Q: What does r²SCAN give for Ti6Sn2Si (P-62m)?
A: The formation energy is -0.51 eV per atom.

Task: estimate the r²SCAN+rVV10 result for CsCuCrTe2Se (P21/m).
Answer: volume 28.8 Å³ per atom

Q: What does LDA give for In2Ti8N7 (P-6m2)?
A: The formation energy is -1.77 eV per atom.

Q: What does r²SCAN+U+rVV10 give for Ni(NH2SO3)2·4H2O (P-1)?
A: The hole mass (at 15° from [1−1−1]) is 5.6 m_e and the hole mass (at 14° from [11−1]) is 20 m_e.

Q: What does r²SCAN give for Ba2Ca3Si7 (P-62m) (remark: metallic, and in good metals electrons carry most of the heat)?
A: The bulk over shear modulus is 1.46, the longitudinal sound speed is 5.63 km/s, the transverse sound speed is 3.37 km/s, the mean sound speed is 3.72 km/s, the Debye temperature is 381 K and the minimum lattice thermal conductivity is 0.81 W/(m K).

Task: estimate the r²SCAN result for V2GeN (P6_3/mmc).
Answer: interband ε2 (0.5 eV) 64, interband ε2 (0.75 eV) 61, interband ε2 (1 eV) 47, interband ε2 (1.25 eV) 39, interband ε2 (1.5 eV) 34 and interband ε2 (2 eV) 16

Q: What does r²SCAN+rVV10 give for CsBiGeTe3 (P2_1/m)?
A: The electrons per atom (filled shells, Cs 5p) is 6.0, the band centre from the valence band top (filled shells, Cs 5p) is -8.87 eV, the electrons per atom (filled shells, Bi 6s) is 2.0, the band centre from the valence band top (filled shells, Bi 6s) is -10.48 eV, the electrons per atom (filled shells, Bi 6p) is 2.5 and the electrons per atom (filled shells, Ge 4s) is 1.7.

Task: estimate the r²SCAN result for Ca3Ag2In7 (R-3m).
Answer: formation energy -0.37 eV per atom